DFT results

Tersoff (force field) gives gallium mononitride a unit cell volume of 45.52 Å³ and a number of formula units Z of 2.

r2SCAN+U gives Cu2CoO3 in Pmmn, No. 59 a unit cell volume (Z = 2) of 121.2 Å³.

MACE-MPA-0+D3(BJ) (machine-learned potential) predicts that K3BP2 in C2/c, No. 15 has a volume of the unit cell of 655.0 Å³, a number of atoms in the cell of 24 and a volume per atom of 27.29 Å³.

GGA-PBEsol gives Sc4Ti4Si3Ge in I4mm, No. 107 a volume of the conventional unit cell of 424.8 Å³, a number of formula units Z of 2 and a volume per atom of 17.70 Å³.

GGA-PBEsol gives nickel monoboride in I41/amd, No. 141 a unit cell volume (Z = 8) of 125.7 Å³.

GGA-PBEsol gives TaNbSe5 in Pm a cell volume of 193.0 Å³ and a number of formula units Z of 1.

r²SCAN gives YbPd3B in Pm-3m, No. 221 a unit cell volume (Z = 1) of 78.10 Å³.

MACE-MPA-0 (machine-learned potential) predicts that Fe2Co3NiPd2 in P-1, No. 2 has a volume of the unit cell (8 atoms) of 100.7 Å³.

PET-MAD-S 1.6 (machine-learned potential) gives SrAu4As4 in I4/m, No. 87 a unit cell volume of 416.3 Å³ and a number of formula units Z of 2.

HSE gives PtRh in P4/mmm, No. 123 a unit-cell volume of 28.58 Å³, a number of formula units Z of 1 and a volume per atom of 14.29 Å³.

r²SCAN gives Fe3Co3Zn2 in R-3m a volume of the conventional unit cell (hexagonal axes) of 284.2 Å³ and a number of formula units Z of 3.

DFT-LDA gives zinc carbodiimide in P63/mmc, No. 194 a unit cell volume of 80.90 Å³ and a number of formula units Z of 2.

GGA-PBE predicts that HfWNi2 in Pmmm, No. 47 has a volume of the conventional unit cell (4 atoms) of 58.25 Å³.

PET-MAD-S 1.6 (machine-learned potential) predicts that Ga5AlP3Sb3 in P3m1, No. 156 has a unit cell volume (Z = 1) of 293.0 Å³ and a volume per atom of 24.42 Å³.

PET-OMat-S (machine-learned potential) gives SnPtS4 in Pma2 a conventional cell volume of 546.8 Å³ and a number of atoms in the cell of 24.

MACE-MPA-0 (machine-learned potential) gives CdSiSb2 in P4/mmm, No. 123 a unit cell volume (Z = 1) of 96.96 Å³.

r²SCAN predicts that Zr2TiZn3 in P4/mmm, No. 123 has a unit cell volume of 103.7 Å³ and a number of atoms in the cell of 6.

SevenNet-l3i5+D3(BJ) (machine-learned potential) predicts that Sr3In3Si2TaO14 in P321, No. 150 has a unit-cell volume of 336.3 Å³ and a number of atoms in the cell of 23.

r²SCAN gives stannite Cu2HgGeS4 in I-42m, No. 121 a unit cell volume (Z = 2) of 319.7 Å³.

r²SCAN gives TaMnCo2 in Fm-3m, No. 225 a cell volume V (Z = 4) of 210.6 Å³ and a volume per atom of 13.16 Å³.

MACE-MPA-0 (machine-learned potential) gives CaAg4Sb2 in R-3m, No. 166 a cell volume V (hexagonal axes) of 479.1 Å³, a number of formula units Z of 3 and a volume per atom of 22.82 Å³.

r²SCAN predicts that bismuthyl fluoride in Pnma, No. 62 has a cell volume V (Z = 4) of 194.4 Å³.

r²SCAN predicts that CaRuGa2 in Pnma, No. 62 has a cell volume of 300.8 Å³, a number of atoms in the cell of 16 and a volume per atom of 18.80 Å³.

GGA-PBEsol gives InAlSb2 in Pmn21, No. 31 a cell volume of 254.3 Å³ and a number of formula units Z of 2.

MACE-MPA-0 (machine-learned potential) predicts that TiTaAl2 in Pmmm, No. 47 has a unit cell volume of 65.21 Å³ and a number of atoms in the cell of 4.

r2SCAN+rVV10 predicts that CaSnSe2 in Imma, No. 74 has a unit cell volume of 847.7 Å³, a number of atoms in the cell of 32 and a volume per atom of 26.49 Å³.

PBE+D3(BJ) gives Sc2SeTe2 in R-3m, No. 166 a cell volume V (hexagonal axes) of 388.6 Å³ and a number of formula units Z of 3.

HSE gives TiCuZnAl in Pmmm, No. 47 (remark: doubtful: it relaxed to a cell whose proportions differ from the given one's by over 8%) a unit cell volume (Z = 1) of 58.16 Å³ and a volume per atom of 14.54 Å³.

r²SCAN gives Cu2InSn in Pmmn a cell volume V of 147.7 Å³ and a number of formula units Z of 2.

SevenNet-0 (machine-learned potential) gives KBiHf2O6 in P4/mmm a volume of the unit cell (Z = 1) of 140.3 Å³ and a volume per atom of 14.03 Å³.

r2SCAN+rVV10 predicts that C18H6Ag2N14 in P21/c, No. 14 has a volume of the conventional unit cell of 946.4 Å³ and a number of atoms in the cell of 80.

r²SCAN predicts that ScZn3 in Pnma, No. 62 has a cell volume V of 259.2 Å³ and a number of formula units Z of 4.